Simulation summary

Calculations on Cl4In2Sr (C2/m) with r2SCAN+rVV10 yield a theoretical band gap of 2.80 eV.
With r²SCAN, we obtain for AuBr4K5 (C2/m) (constrained to the K5AuCl4 lattice) a static permittivity of 4.4.
Calculations on K4Tb3TmSe8 (R-3m) with r2SCAN+rVV10 yield an energy above hull of 1 meV/atom and a density of 5.24 g/cm³.
With LDA, we obtain for ordered Cs0.5Rb0.5NaCdO2 (Cm) a mean electron mass of 0.28 electron masses.
With r²SCAN, we obtain for NiZn2Zr (F-43m) a states at the Fermi level of 0.37 per eV per atom.
With r2SCAN+rVV10 with HSE06 band edges, we obtain for a cubic ZrC (100) contact to cubic InP (110) (remark: this method failed a lab check: a barrier's change between two metals on one substrate) an electron barrier of -0.132 eV and a hole barrier of 1.51 eV.
Calculations on the (100) ordered Sn0.5Ge0.5Te surface (Pnma) (outermost layer 2 Te, subsurface Sn) with r2SCAN+rVV10 yield a surface energy of 0.37 J/m².
Calculations on BTiW (Cmcm) with r²SCAN yield a unscreened plasma energy of free electrons of 4.71 eV, a least unscreened plasma energy over polarisations of 3.02 eV, a lowest plasmon of 23.33 eV, a sunlight absorbed by an opaque piece of 44 %, a daylight through a 10 nm film of 20 % and a width of hyperbolic range of 0.00 eV.